Simulation summary

hexagonal CuY3GeS7 (P63), Ge antisite on the Y site (GeY) / r2SCAN with HSE06 band edges / zero phonon line (electron capture at charge 0) 2.23 eV / relaxation energy (electron capture at charge 0) 0.39 eV / mean phonon energy (electron capture at charge 0) 24 meV / lower bound on the Huang Rhys factor (electron capture at charge 0) 16.4 / classical barrier to nonradiative capture (electron capture at charge 0) 2.17 eV / emission peak if radiative (electron capture at charge 0) 1.84 eV
rhombohedral MnCa2Cl6 (R-3) / LDA (remark: doubtful) / hole mass (harmonic mean over directions) 3.986 m_e
KBa4Sb3O (I4/mcm) / r2SCAN+rVV10 / rms displacement along one axis at 0 K (K) 0.069 Å / rms displacement along one axis at 0 K (Ba) 0.042 Å / rms displacement along one axis at 0 K (Sb) 0.043 Å / rms displacement along one axis at 0 K (O) 0.066 Å
tetragonal AlCuSe2 (P42/m) / r2SCAN+rVV10 / gap slope with pressure -195 meV/GPa / calculated gap slope with log volume 3.40 eV / calculated least direct gap slope with log volume 1.73 eV / hydrostatic bulk modulus 17.4 GPa; vs measured: AlCuSe2 (chalcopyrite, I-42d): bulk modulus 84 GPa
cubic TaAlPb2O6 (Fm-3m), under biaxial strain of -2% in the (001) plane / OFR2 / volume 11.8 Å³/atom
amorphous Si20.6P8.2Y3.9O67.4 / r2SCAN+rVV10 (remark: a learned potential made the glass) / mean Born charge (O) -1.64 e / mean Born charge (P) 3.54 e / mean Born charge (Si) 3.29 e / mean Born charge (Y) 3.59 e
Sc5ZrIn6 (Immm), (123) surface, ending in Sc5ZrIn6 over Sc5ZrIn6 / r²SCAN / surface energy 1.12 J/m2
Ga2Sb2Se3Te3 (P2/m) / rVV10 / volume 28.6 Å³/atom
rhombohedral Cu2Pt7Ba3 (R-3m) / r²SCAN / volume 19.7 Å³/atom
cubic InFe2Mn (Fm-3m) / r²SCAN / net magnetic moment 0.37 μB/atom
Ta2Mo2C3 (C2/m) / PBEsol+DMFT / largest lasting moment of a d shell in the paramagnet 0.072 μB / largest instantaneous moment of a d shell 1.740 μB / mass enhancement of the quasiparticles 1.063
orthorhombic CoNb5(010) surface (Cmmm), 13.3 Å slab / GGA-PBEsol / surface energy 2.58 J/m2
Co2N (Pnnm), +5.4% shear strain between [010] and [100] / HLE17 / density of states within about 0.2 eV of the Fermi level 0.786 states/eV per atom
orthorhombic ZrSc (Pnma) / r²SCAN / nearest neighbours (Sc–Sc) 3.18 Å / nearest neighbours (Sc–Zr) 3.18 Å
LiCuFeNbO5 (C2) / r²SCAN / formation energy -2.03 eV/atom
In3AsSe3 (Pmn21) / r2SCAN+rVV10 / elastic constant (C44) 19.3 GPa / elastic constant (C55) 23.5 GPa / elastic constant (C66) 5.6 GPa